Crystal; Space group; Method; Result
Ba2Ga2Ge2As; C2/m; DFT-r2SCAN; density of states at the Fermi level 0.34 per eV per atom
Mo24GaSi7; Im-3; DFT-r2SCAN; "G-modulus 140 GPa; E-modulus 357 GPa"
HfRh4Zn2Ga; P4/mmm; PET-MAD-S 1.6 (machine-learned potential); "elastic stiffness constant C44 95.15 GPa; Hill-averaged Poisson ratio 0.305; isotropic aggregate VP 4.992 km s⁻¹; polycrystalline transverse sound velocity 2.644 km s⁻¹; elastic Debye temperature θD 362.4 K"
Sr2Ca3Mg4; P-3m1; DFT-r2SCAN; "average Bader charge of Sr 1.12 e; average Bader charge of Ca 1.13 e; average Bader charge of Mg -1.41 e"